r2SCAN+rVV10 with HSE06 band edges run on Pnma BaCu2Se2(001) on R-3m RbErO2(10-14) (remark: 4f levels left out) finished: ΔE_v (BaCu2Se2 relative to RbErO2) = 1.96 eV, ΔE_c (BaCu2Se2 relative to RbErO2) = -1.44 eV
r2SCAN+U and HSE06 run on Li2BaMnV2O8 in P-3, #147 finished: highest infrared-active longitudinal optical mode frequency = 936 cm^-1
DFT (r2SCAN) run on TiCr2/β-Ga2O3 (-201) metal-semiconductor junction finished: specific interfacial energy = -2.20 J m-2
DFT (r2SCAN) run on Rb2NpF7 in C2/c finished: net magnetization = 0.2 μB per atom
r2SCAN+U run on Ni3NbO6 in P-1, #2 finished: volume per atom = 10 A^3/atom
r2SCAN+SOC run on La4As2O4S5 in P1, #1, electrons finished: maximum S²σ/τ at 300 K = 11 ×10¹⁰ W/(m K² s), maximum S²σ/τ at 600 K = 16 ×10¹⁰ W/(m K² s), maximum S²σ/τ at 900 K = 18 ×10¹⁰ W/(m K² s)
AM05 run on TaNbC in Cm, #8 (remark: doubtful: it includes the strain energy of another functional's geometry) finished: formation energy per atom = -0.6 eV/atom
DFT (r2SCAN) run on Y3Rh6Si5 in Pmmn finished: Y 4d projected DOS at the Fermi level (states/eV per Y atom) = 0.46, Rh 4d projected DOS at the Fermi level (states/eV per Rh atom) = 0.31, Si 3p projected DOS at the Fermi level (states/eV per Si atom) = 0.27
r2SCAN+U run on RbNiAsF6 in P3, #143 finished: As 4p electron count per atom (filled states) = 1.2, normalized first moment of the occupied As 4p projected density of states about the VBM = -5.17 eV, F 2p electron count per atom (filled states) = 5.6, normalized first moment of the occupied F 2p projected density of states about the VBM = -3.58 eV
DFT (r2SCAN) run on CuInO3 in R3m, #160 finished: volume per atom = 11 A^3/atom
DFT (r2SCAN) run on LaScSn in P4/nmm, #129 finished: maximum ρλ over the transport axes = 46.4 ×10⁻¹⁶ Ω m², transport spin polarization = 61 %
r2SCAN+rVV10 with HSE06 band edges run on I4/mmm Na4OI2 (001)/P31c Si3N4 (10-10) finished: ΔE_v (Na4OI2 relative to Si3N4) = 0.698 eV, ΔE_c (Na4OI2 relative to Si3N4) = -1.72 eV
r2SCAN+rVV10 run on BaZn2Sb2 in Pnma, #62 finished: formation energy per atom = -0.7 eV/atom
PET-OMAD-S (machine-learned potential) run on Cd3MgTe4 in P-4m2, #115 finished: volume per atom = 34 A^3/atom
r2SCAN+U run on BaNiMo2O8 in R-3 finished: volume per atom = 14 A^3/atom
hybrid DFT (HSE06) run on Ag2HgSeCl2 in Cmc2_1, #36 finished: theoretical E_g (direct) = 2.62 eV, theoretical E_g (with SOC) = 2.24 eV, theoretical smallest direct gap including spin–orbit coupling (SOC) = 2.62 eV